CePd2Ga (space group Pnma, orthorhombic) was studied in r2SCAN meta-GGA, where its gallium 4s occupation number per atom equals 1.2, its centroid of the occupied Ga 4s PDOS (EF = 0) equals -6.78 eV, its gallium 4p occupation number per atom equals 2.2 and its centroid of the occupied Ga 4p PDOS (EF = 0) equals -2.71 eV.
Ca2LaRh (space group Cmcm) was studied in r2SCAN meta-GGA, where its electric field gradient Vzz at Ca equals 0.75 ×10²¹ V/m², its asymmetry parameter of the electric field gradient at Ca equals 0.53, its size of the Ca NMR quadrupolar coupling CQ equals 0.745 MHz, its frequency of the uppermost Ca NQR line equals 0.155 MHz, its electric field gradient Vzz at La equals -2.84 ×10²¹ V/m² and its asymmetry parameter of the electric field gradient at La equals 0.42.
CuFe2V3O12 (space group P-1, triclinic) was studied in r²SCAN+U, where its E above hull equals 48 meV per atom and its ρ_calc equals 3.71 g cm⁻³.
Ba5Sr2Zn (space group Pbam, orthorhombic) was studied in r2SCAN meta-GGA, where its logarithmic volume derivative of the magnetic moment equals 0.40 and its bulk modulus (K) equals 10.2 GPa.
Within r²SCAN+rVV10, C21H19N3O4 (space group P1, triclinic) is found to have an elastic modulus c24 of -7.0 GPa, an elastic modulus c25 of 1.7 GPa, an elastic modulus c26 of -4.5 GPa, an elastic modulus c34 of -3.9 GPa, an elastic modulus c35 of 3.0 GPa and an elastic modulus c36 of -2.7 GPa.
SrScPuO6 (space group P-31c, trigonal) was studied in r2SCAN meta-GGA, where its E above hull equals 55 meV per atom, its cohesive energy equals 5.93 eV per atom, its ρ_calc equals 5.73 g cm⁻³ and its formation energy with SOC equals -3.105 eV per atom.
cubic BAs (temperature: 300) was studied in Boltzmann equation in r²SCAN+rVV10, where its mean phonon thermal conductivity κph at 300 K calculated using r2SCAN with van der Waals corrections equals 1424.90 W m⁻¹ K⁻¹, its worst-direction phonon thermal conductivity kph at 300 K (Boltzmann transport, r2SCAN) equals 1424.94 W m⁻¹ K⁻¹, its r2SCAN Boltzmann-transport lattice thermal conductivity anisotropy (highest/lowest direction) at 300 K equals 1.00, its average relative linewidth ⟨Γ/ω⟩ at 300 K from the r2SCAN phonon Boltzmann equation equals 0.00 % and its r2SCAN BTE coherent share of κ_lat at 300 K equals 0.00 %. Experiment gives BAs (F-43m) a thermal conductivity of 1300 W/(m K) (cubic).
Within r2SCAN meta-GGA, MgHf5Pd6 (space group Immm, orthorhombic) is found to have a Hf 5d partial density of states at the Fermi level per eV per Hf atom of 1.05 and a Pd 4d partial density of states at the Fermi level per eV per Pd atom of 0.23.
Ca3IrO6 (space group R-3, rhombohedral) (at a temperature of 600 K) was studied in r2SCAN meta-GGA, where its median free path ℓ of the phonons that carry heat equals 29 nm, its κ-weighted median phonon speed equals 2.9 km s⁻¹ and its median lifetime of heat-carrying phonons equals 9.4 ps.
MnRh6Ga (space group P4/mmm, tetragonal) was studied in r2SCAN meta-GGA, where its logarithmic volume derivative of the magnetic moment equals 0.87 and its bulk modulus (K) equals 230 GPa.
Within r2SCAN meta-GGA, Ni5RuPt4 (space group P4/mmm, tetragonal) is found to have a compression modulus of 245 GPa.
C36H30Br2MnO2P2 (space group P1, triclinic) was studied in r²SCAN+rVV10, where its depth of the other spin channel's band edge below the valence band maximum equals 0.97 eV and its energy separation between the spin-up and spin-down conduction band minima equals 0.02 eV.
YbAuIn (space group P-62m, hexagonal) was studied in r2SCAN meta-GGA, where its indium 5s occupation number per atom equals 1.1, its centroid of the occupied In 5s PDOS (EF = 0) equals -5.83 eV, its indium 5p occupation number per atom equals 2.2 and its centroid of the occupied In 5p PDOS (EF = 0) equals -2.76 eV.
Rb3KTc2O8 (space group P-3m1, trigonal) was studied in r2SCAN meta-GGA, where its atomic volume equals 19.7 Å^3/atom.
BaPb5S6 (space group C2/m, monoclinic) was studied in r²SCAN+rVV10, where its electric field gradient Vzz at Ba equals -1.73 ×10²¹ V/m², its asymmetry parameter of the electric field gradient at Ba equals 0.02, its size of the Ba NMR quadrupolar coupling CQ equals 9.87 MHz and its frequency of the uppermost Ba NQR line equals 4.93 MHz.
Within r2SCAN meta-GGA, Sc3ZrTi2Co6 (space group Cmmm, orthorhombic) (remark: doubtful) is found to have a heat of formation of -0.38 eV per atom.
Within r²SCAN with HSE06 band edges, Er3Si5 deposited on Si(110), with interfacial Mg (remark: this method failed its lab check; 4f levels left out) is found to have a Schottky barrier height for electrons of 0.52 eV and a Schottky barrier height for holes of 0.60 eV.
Fm-3m NiSi2(111) on P63/mmc BaAgSb(0001) was studied in r²SCAN+rVV10, where its shortest nearest-neighbor distance across the interface equals 3.19 Å and its interfacial dipole energy equals 2.86 eV.
Within r2SCAN meta-GGA, La3N2Cl (space group P63/mmc, hexagonal) is found to have a real part of the dielectric function at 633 nm of -1.4 and an imaginary permittivity ε″ at 633 nm of 2.5.
Within HSE06 hybrid DFT, Vac_O in Fr2ZrW3O12 (space group C2, monoclinic) (Wyck. 4c, x/a = 0.13, y/b = 0.69, z/c = 0.69) (remark: further charges may be stable) is found to have a (+/2+) charge transition level above the VBM of 3.62 eV, a (+/2+) charge transition level below the CBM of 0.76 eV, a (0/+) charge transition level above the VBM of 3.81 eV and a donor ionization energy (0/+) of 0.57 eV.
CsK4I5 (space group Immm, orthorhombic) was studied in r²SCAN+rVV10, where its rms atomic displacement of cesium per Cartesian direction at 298 K equals 0.186 Å, its rms atomic displacement of potassium per Cartesian direction at 298 K equals 0.191 Å and its rms atomic displacement of iodine per Cartesian direction at 298 K equals 0.188 Å.
InTaO4 (space group Cmmm, orthorhombic) was studied in PBEsol0, where its theoretical band-gap energy equals 4.76 eV.
Within HSE06 hybrid DFT, Mn2CrSe3S (space group Cm, monoclinic) is found to have a theoretical band-gap energy of 0.00 eV.
Within r²SCAN+D4, wurtzite-derived Mg2PN3 (+2% biaxial strain parallel to (100)) is found to have a lowest zone-centre optic mode frequency (negative when imaginary) of 230.7 cm^-1, an average high-frequency dielectric constant of 3.994 and a n∞ (orientational average) of 1.998.